Calculated properties

Crystal	Space group	System	experiment	Method	Result
BRu	No. 187	-	-	PET-OMAD-S (machine-learned potential)	S at 298.15 K 32.34 J/(mol K)
Mo₃Ta	No. 123	-	-	DFT-r2SCAN	S at 298.15 K 117.60 J/(mol K)
Pb₃S₂Se	No. 164	-	-	DFT-r2SCAN	S at 298.15 K 287.34 J/(mol K)
CaScSe2	P4/mmm	-	-	DFT-r2SCAN	S at 298.15 K 136.60 J/(mol K)
LuTe₂Tl	No. 166	-	-	PET-OMAD-S (machine-learned potential)	S at 298.15 K 213.76 J/(mol K)
Cr₂V	No. 139	-	-	DFT-r2SCAN	S at 298.15 K 65.61 J/(mol K)
Mg2SrS3	P-3m1	-	-	DFT-PBEsol	S at 298.15 K 172.92 J/(mol K); mean electronic dielectric constant ε_∞ 5.482; orientationally averaged refractive index in the long-wavelength limit 2.341; double refraction (n_e − n_o) 0.028
AlBN₂	No. 160	-	-	PET-OMAD-S (machine-learned potential)	S at 298.15 K 29.920 J/(mol K)
alpha-B	R-3m	-	B (phase not stated): standard entropy = 5.86 J/(mol K) (298 K, crystalline)	DFT-r2SCAN	S at 298.15 K 5.187 J/(mol K)
C₂SiTi	No. 160	-	-	DFT-r2SCAN	S at 298.15 K 47.04 J/(mol K)
AlN₂Sc	No. 166	-	-	PET-OMAD-S (machine-learned potential)	S at 298.15 K 53.08 J/(mol K)
AlC₂Hf	No. 123	-	-	DFT-PBEsol	S at 298.15 K 81.16 J/(mol K)
Sr2OTe	P4/nmm	-	-	DFT-r2SCAN	S at 298.15 K 147.44 J/(mol K)
delta′-NNb	-	2.5 GPa	NNb (phase not stated) at ambient pressure: standard entropy = 34.5 J/(mol K) (298 K)	DFT-PBEsol	S at 298.15 K 30.32 J/(mol K)
GeSi₃	No. 187	-	-	DFT-r2SCAN	S at 298.15 K 86.80 J/(mol K)
AgScTe₂	No. 113	-	-	PET-OMAD-S (machine-learned potential)	S at 298.15 K 170.68 J/(mol K)
KSbZn	No. 129	-	-	DFT-PBEsol	S at 298.15 K 130.56 J/(mol K)
AlInO₂	No. 194	-	-	DFT-r2SCAN	S at 298.15 K 71.28 J/(mol K)
IRb	No. 194	-	IRb (Fm-3m): standard entropy = 118.11 J/(mol K) (298 K)	PET-OMAD-S (machine-learned potential)	S at 298.15 K 120.34 J/(mol K)
CaLuS2	P4/mmm	-	-	DFT-PBEsol	S at 298.15 K 117.32 J/(mol K)
B₄HfMo	No. 191	-	-	PET-OMAD-S (machine-learned potential)	S at 298.15 K 92.64 J/(mol K)
hcp Pd	P63/mmc	-	Pd (Fm-3m): standard entropy = 8.9 cal/(mol K) (298 K)	DFT-r2SCAN	S at 298.15 K 38.99 J/(mol K)
AgInS₂	No. 156	-	-	PET-OMAD-S (machine-learned potential)	S at 298.15 K 154.72 J/(mol K)
BO₄V	No. 141	-	-	DFT-r2SCAN	S at 298.15 K 60.18 J/(mol K)